Calculations on Ba3Pd2Bi3 (Cmcm, No. 63) with r²SCAN+rVV10 yield a Ba 5d projected DOS at the Fermi level (states/eV per Ba atom) of 0.24, a Pd 4d projected DOS at the Fermi level (states/eV per Pd atom) of 0.28, a Bi 6s projected DOS at the Fermi level (states/eV per Bi atom) of 0.020 and a Bi 6p projected DOS at the Fermi level (states/eV per Bi atom) of 0.44. With r2SCAN, we obtain for Rh2AgSn (Fm-3m) a Rh 4d projected DOS at the Fermi level (states/eV per Rh atom) of 0.66, an Ag 4d projected DOS at the Fermi level (states/eV per Ag atom) of 0.070, a Sn 5s projected DOS at the Fermi level (states/eV per Sn atom) of 0.022 and a Sn 5p projected DOS at the Fermi level (states/eV per Sn atom) of 0.11.